Computed values

hexagonal MoSeTe [P6<sub>3</sub>mc, No. 186] / rev-vdW-DF2 / unit cell volume (6 atoms): 136.5 Å³ / volume per atom: 22.76 Å³
orthorhombic Ag<sub>3</sub>Ba<sub>2</sub>SrAsSb<sub>2</sub> [Amm2, No. 38] / DFT-r2SCAN / unit cell volume (18 atoms): 515.3 Å³
orthorhombic Zn<sub>2</sub>CdS<sub>3</sub> [Cmc2<sub>1</sub>, No. 36] / PET-OMat-S+D3(BJ) (machine-learned potential) / unit cell volume (Z = 4): 508.9 Å³
NiLu2S4 [Fd-3m] / DFT-r2SCAN (remark: not the ground state) / unit cell volume (56 atoms): 1214 Å³ / volume per atom: 21.67 Å³
tetragonal TaCoSi [P4<sub>2</sub>/mmc, No. 131] / DFT-r2SCAN / unit cell volume: 90.42 Å³ / number of formula units Z: 2
Li2HgSnS2Se2 [Fmm2] / DFT (LDA) / unit cell volume (Z = 4): 739.1 Å³ / volume per atom: 23.10 Å³
orthorhombic GdSI [Pmmn, No. 59] / vdW-DF-cx / unit cell volume: 206.6 Å³ / number of atoms in the cell: 6
ScRhO3 [P21/c] / DFT-r2SCAN / unit cell volume (Z = 8): 418.0 Å³ / volume per atom: 10.45 Å³
C7H11N3O [P21/m] / r2SCAN+rVV10 / unit cell volume (44 atoms): 378.4 Å³
orthorhombic C<sub>6</sub>H<sub>8</sub>Cl<sub>2</sub>F<sub>3</sub>N<sub>3</sub> [Cmcm, No. 63] / r2SCAN+rVV10 / unit cell volume: 908.2 Å³ / number of formula units Z: 4 / volume per atom: 10.32 Å³
cubic InSn [Pm-3m, No. 221] / DFT-r2SCAN / unit cell volume (2 atoms): 54.15 Å³ / volume per atom: 27.08 Å³
rock-salt scandium phosphide / DFT-PBE / unit cell volume (Z = 4): 150.2 Å³
YMn₂Ga₂ intermetallic [#129] / SevenNet-0 (machine-learned potential) / unit cell volume (Z = 2): 178.6 Å³
triclinic Al<sub>2</sub>SeSI<sub>2</sub> [P-1, No. 2] / DFT (LDA) (remark: doubtful: it relaxed to a cell whose proportions differ from the given one's by over 8%) / unit cell volume (Z = 2): 350.2 Å³
tetragonal Pu<sub>5</sub>Ru<sub>3</sub> [I4/mcm, No. 140] / DFT-r2SCAN / unit cell volume (32 atoms): 701.1 Å³
orthorhombic VCrSi<sub>4</sub> [F222, No. 22] / DFT-r2SCAN / unit cell volume (Z = 4): 290.6 Å³